Computed values

formula & symmetry & case & method & remark & net magnetic moment μ [μB per atom] & lab value \\
\hline
MnSrCsBr$_{5}$ & C2/c & - & r²SCAN+U+rVV10 & - & 0.62 & - \\
CoNi5 & P-62m & - & PBEsol+SOC & - & 0.81 & - \\
tetragonal spinel Mn$_{3}$O$_{4}$ & - & - & r²SCAN+U+rVV10 & - & 0.00 & saturation moment per atom = 0.264 μB (body-centred tetragonal) \\
Ba$_{2}$As$_{2}$O$_{7}$ & P$\bar{1}$ & - & r²SCAN & - & 0.00 & - \\
MgCuAgF6 & C2/c & - & r²SCAN+U & - & 0.00 & - \\
Ba3Si4P6 & P21/m & - & r²SCAN & - & 0.00 & - \\
C22H28CoN2O10 & P-1 & - & r²SCAN+rVV10 & - & 0.05 & - \\
BiFe$_{2}$Sr$_{2}$SbN & Cm & using the Sr$_{2}$Fe$_{2}$BiAsN cell parameters & HSE & - & 0.06 & - \\
Li2UAt6 & P-31m & - & r²SCAN+rVV10 & - & 0.00 & - \\
Tc$_{3}$C & P$\bar{6}$m2 & - & GGA-PBEsol & - & 0.00 & - \\
NiMg$_{4}$O$_{5}$ & I4/mmm & - & r²SCAN+U & - & 0.00 & - \\
PuPbRb$_{2}$Te$_{4}$ & P2/m & - & r²SCAN+rVV10 & - & 0.00 & - \\
MnY7Br12 & R-3 & - & r²SCAN+rVV10 & - & 0.00 & - \\
NiCu$_{4}$Si$_{2}$S$_{7}$ & P1 & - & r²SCAN & - & 0.00 & - \\
Ca4CrCo2C5 & C2/m & - & r²SCAN & - & 0.00 & - \\
V$_{3}$FeZn$_{2}$O$_{11}$ & P$\bar{1}$ & - & HSE & - & 0.00 & - \\
L12 PtFe$_{3}$ & - & +1.5% isotropic strain within the (111) plane & r²SCAN+SOC & - & 2.33 & unstrained PtFe3 (Cu3Au (L1_2) type, ordered, Pm-3m): saturation moment per atom = 2.2 μB (extrapolated to 0 K, magnetization) \\
SnNi$_{2}$O$_{4}$ & Fd$\bar{3}$m & - & LDA & not the ground state & 0.57 & - \\
Al$_{3}$GaFe$_{4}$ & Im$\bar{3}$m & - & GGA-PBEsol & - & 0.34 & - \\
PtRuMnV & Pmmm & - & r²SCAN & - & 0.75 & - \\
Ce2PdIn8 & P4/mmm, No. 123 & under uniaxial strain of -1.5% in the [100] direction & GGA-PBEsol & - & 0.11 & - \\
PtCoF$_{6}$ & R$\bar{3}$ & - & r²SCAN+U & - & 0.38 & - \\
Pt$_{12}$Ni$_{3}$V & P4/mmm & - & r²SCAN & - & 0.00 & - \\
FeMnYSi$_{2}$(100) slab & I$\bar{4}$m2 & 7.7-Å-thick slab & GGA-PBEsol & - & 0.60 & - \\
Ca$_{2}$CO$_{4}$ & Pnma & - & r²SCAN & - & 0.00 & - \\
YSb3Te6 & P21/m & - & r²SCAN+rVV10 & - & 0.00 & - \\
Cs4EuSn3Se9 & R3 & - & r²SCAN+rVV10 & - & 0.41 & - \\
PbTi$_{3}$O & Pm$\bar{3}$m & - & GGA-PBEsol & - & 0.42 & - \\
NbI$_{2}$Br$_{2}$ & Immm & - & HSE06+D3 & - & 0.00 & - \\
Be$_{5}$CaP$_{4}$ & P2/m & - & r²SCAN & - & 0.00 & - \\
Be$_{3}$Ni$_{4}$Co$_{4}$Mn$_{2}$Ba$_{2}$Si$_{3}$As$_{4}$ & I4/mmm & - & r²SCAN & - & 0.00 & - \\
L12 CrPd3 & Pm-3m & - & r²SCAN+rVV10 & - & 0.00 & - \\